1. Mn2Pd3Au3 (space group Pmmm): r2SCAN+SOC (remark: another spin order may be lower) total spin moment 9.25 μB/formula unit
2. TaS2Br2 (space group C2/m): r2SCAN+rVV10 total magnetic moment 0.00 μB per formula unit
3. Pb2PoSe (space group Fd-3m, cubic): r2SCAN+rVV10 net moment 0.00 μB per formula unit
4. IrMnHf2 (space group Fm-3m, cubic): r²SCAN magnetic moment 0.00 μB per formula unit